Simulation summary

When n-type carriers in Bi2Si2O7 [C2/m, #12] is calculated with HSE06 + SOC, the highest power factor over relaxation time (300 K) is 3.9 ×10¹⁰ W/(m K² s), the highest power factor over relaxation time (600 K) is 10 ×10¹⁰ W/(m K² s) and the highest power factor over relaxation time (900 K) is 18 ×10¹⁰ W/(m K² s). When n-type carriers in Li2MgSi (lithium magnesium silicide) [P-43m, #215] is calculated with r2SCAN + SOC (remark: The undoped crystal's own electrons and holes change the coefficient by 10 μV/K or more up to 10¹⁹ per cm³ at 600 K and up to 10²⁰ at 900 K, and the second set's often at heavier doping and lower temperature too. Those values, of which some even have their sign reversed, hang on the gap, and on giving electrons and holes the same relaxation time. r2SCAN usually makes a gap too narrow. HSE06 gives these bands a gap of 0.49 eV), the highest power factor over relaxation time (300 K) is 11 ×10¹⁰ W/(m K² s), the highest power factor over relaxation time (600 K) is 28 ×10¹⁰ W/(m K² s) and the highest power factor over relaxation time (900 K) is 50 ×10¹⁰ W/(m K² s). We ran HSE06 + SOC on holes in Ca4PtO6 [R-3c] (remark: The holes are so heavy that they may hop rather than move in bands, which the calculation assumes) and found that its highest power factor over relaxation time (300 K) is 7.4 ×10¹⁰ W/(m K² s), its highest power factor over relaxation time (600 K) is 7.4 ×10¹⁰ W/(m K² s) and its highest power factor over relaxation time (900 K) is 7.0 ×10¹⁰ W/(m K² s). We ran r2SCAN + SOC on electrons in LaOS [Cmce] and found that its highest power factor over relaxation time (300 K) is 59 ×10¹⁰ W/(m K² s), its highest power factor over relaxation time (600 K) is 100 ×10¹⁰ W/(m K² s) and its highest power factor over relaxation time (900 K) is 120 ×10¹⁰ W/(m K² s). We ran HSE06 + SOC on holes in PbS (lead sulfide) [Cmcm, #63] and found that its highest power factor over relaxation time (with a coefficient of at least 100 microvolt per K, 300 K) is 14 ×10¹⁰ W/(m K² s). We ran HSE06 + SOC on electrons in KInTe2 [I4/mcm] and found that its highest power factor over relaxation time (300 K) is 13 ×10¹⁰ W/(m K² s), its highest power factor over relaxation time (600 K) is 32 ×10¹⁰ W/(m K² s) and its highest power factor over relaxation time (900 K) is 49 ×10¹⁰ W/(m K² s). When holes in Cu2ZnGeSe2S2 [Pmn21] is calculated with HSE06 + SOC, the highest power factor over relaxation time (300 K) is 6.8 ×10¹⁰ W/(m K² s), the highest power factor over relaxation time (600 K) is 21 ×10¹⁰ W/(m K² s) and the highest power factor over relaxation time (900 K) is 38 ×10¹⁰ W/(m K² s). We ran HSE06 + SOC on holes in BaU2O7 (barium uranium oxide) [I41/amd, #141] (remark: The holes are so heavy that they may hop rather than move in bands, which the calculation assumes) and found that its highest power factor over relaxation time (300 K) is 9.8 ×10¹⁰ W/(m K² s), its highest power factor over relaxation time (600 K) is 9.9 ×10¹⁰ W/(m K² s) and its highest power factor over relaxation time (900 K) is 9.2 ×10¹⁰ W/(m K² s). When holes in Tl2PbZrSe4 [C2/c] is calculated with HSE06 + SOC, the highest power factor over relaxation time (300 K) is 3.3 ×10¹⁰ W/(m K² s), the highest power factor over relaxation time (600 K) is 8.5 ×10¹⁰ W/(m K² s) and the highest power factor over relaxation time (900 K) is 15 ×10¹⁰ W/(m K² s). We ran r2SCAN + SOC on n-type carriers in La2SnS5 (lanthanum tin sulfide) [Pbam, #55] (remark: The undoped crystal's own electrons and holes change the coefficient by 10 μV/K or more up to 10¹⁹ per cm³ at 600 K and up to 10¹⁹ at 900 K, and the second set's often at heavier doping and lower temperature too. Those values hang on the gap, and on giving electrons and holes the same relaxation time. r2SCAN usually makes a gap too narrow. HSE06 gives these bands a gap of 0.60 eV) and found that its highest power factor over relaxation time (with a coefficient of at least 100 microvolt per K, 600 K) is 4.7 ×10¹⁰ W/(m K² s) and its highest power factor over relaxation time (with a coefficient of at least 100 microvolt per K, 900 K) is 9.8 ×10¹⁰ W/(m K² s). We ran r2SCAN + SOC on n-type carriers in beta-Na3AlF6 [Immm, #71] and found that its highest power factor over relaxation time (300 K) is 3.2 ×10¹⁰ W/(m K² s), its highest power factor over relaxation time (600 K) is 9.0 ×10¹⁰ W/(m K² s) and its highest power factor over relaxation time (900 K) is 16 ×10¹⁰ W/(m K² s). When holes in LaAl3O6 (lanthanum aluminum oxide) [C2/c, #15] is calculated with HSE06 + SOC, the highest power factor over relaxation time (300 K) is 8.6 ×10¹⁰ W/(m K² s), the highest power factor over relaxation time (600 K) is 13 ×10¹⁰ W/(m K² s) and the highest power factor over relaxation time (900 K) is 15 ×10¹⁰ W/(m K² s).